Calculated properties

r2SCAN+rVV10 with HSE06 band edges run on Al3Sc(111) on YAlO3(100) (orthorhombic perovskite structure) finished: electron barrier = 2.83 eV
r2SCAN+rVV10 with HSE06 band edges run on B2 VTc(111) on top of monoclinic GdNbO4(010) (remark: this method failed a lab check: a barrier's change between two metals on one substrate; 4f levels left out) finished: electron barrier = 0.785 eV, hole barrier = 4.40 eV
r2SCAN+rVV10 with HSE06 band edges run on hexagonal NbAu2(10-10) on top of cubic CaTe(100) (remark: this method failed a lab check: a barrier's change between two metals on one substrate) finished: electron barrier = 0.30 eV, hole barrier = 1.72 eV
r2SCAN+rVV10 with HSE06 band edges run on β-MoTe2(001) on top of cubic CsH(110) (remark: this method failed a lab check: a barrier's change between two metals on one substrate) finished: electron barrier = 2.76 eV, hole barrier = 0.46 eV